Calculated properties

dinickel phosphide (Pnma) by r2SCAN => average atomic basin volume of nickel from Bader analysis 9.9 Å^3, average atomic basin volume of phosphorus from Bader analysis 13.0 Å^3
AgIn$_5$Ga$_4$ (P4/mmm) by r2SCAN => average atomic basin volume of silver from Bader analysis 20.4 Å^3, average atomic basin volume of indium from Bader analysis 22.7 Å^3, average atomic basin volume of gallium from Bader analysis 21.0 Å^3
RuIrPd (P3m1) by r2SCAN => average atomic basin volume of ruthenium from Bader analysis 13.2 Å^3, average atomic basin volume of iridium from Bader analysis 15.0 Å^3, average atomic basin volume of palladium from Bader analysis 14.4 Å^3
Rb$_2$SrTlSb$_2$ (Pmc2$_1$) by r²SCAN+rVV10 => average atomic basin volume of rubidium from Bader analysis 30.3 Å^3, average atomic basin volume of strontium from Bader analysis 22.5 Å^3, average atomic basin volume of thallium from Bader analysis 32.8 Å^3, average atomic basin volume of antimony from Bader analysis 52.3 Å^3
Fe3Co4 (R-3m) by r2SCAN => average atomic basin volume of iron from Bader analysis 11.0 Å^3, average atomic basin volume of cobalt from Bader analysis 11.5 Å^3
MgRhIrZn (F$\bar{4}$3m) by r2SCAN => average atomic basin volume of magnesium from Bader analysis 4.8 Å^3, average atomic basin volume of rhodium from Bader analysis 18.5 Å^3, average atomic basin volume of iridium from Bader analysis 22.0 Å^3, average atomic basin volume of zinc from Bader analysis 10.8 Å^3
GdRh$_3$Si$_2$ (P6/mmm) by r2SCAN => average atomic basin volume of gadolinium from Bader analysis 17.0 Å^3, average atomic basin volume of rhodium from Bader analysis 18.5 Å^3, average atomic basin volume of silicon from Bader analysis 11.7 Å^3
Cu$_2$SiSe$_3$ (Cmc2$_1$) by r2SCAN => average atomic basin volume of copper from Bader analysis 15.0 Å^3, average atomic basin volume of silicon from Bader analysis 9.9 Å^3, average atomic basin volume of selenium from Bader analysis 28.1 Å^3
V$_6$PtGa$_5$ (Immm) by r2SCAN => average atomic basin volume of vanadium from Bader analysis 11.6 Å^3, average atomic basin volume of platinum from Bader analysis 21.5 Å^3, average atomic basin volume of gallium from Bader analysis 16.0 Å^3
V$_4$GeC$_2$Sb (P$\bar{6}$m2) by r2SCAN => average atomic basin volume of vanadium from Bader analysis 9.2 Å^3, average atomic basin volume of germanium from Bader analysis 19.0 Å^3, average atomic basin volume of carbon from Bader analysis 11.4 Å^3, average atomic basin volume of antimony from Bader analysis 22.8 Å^3
Mo2O2(PO4)(P2O7) (P-1) by r²SCAN+U => average atomic basin volume of molybdenum from Bader analysis 9.3 Å^3, average atomic basin volume of phosphorus from Bader analysis 2.8 Å^3, average atomic basin volume of oxygen from Bader analysis 16.1 Å^3
Zr$_3$FeZn$_2$ (P4/mmm) by r2SCAN => average atomic basin volume of zirconium from Bader analysis 16.0 Å^3, average atomic basin volume of iron from Bader analysis 19.1 Å^3, average atomic basin volume of zinc from Bader analysis 19.9 Å^3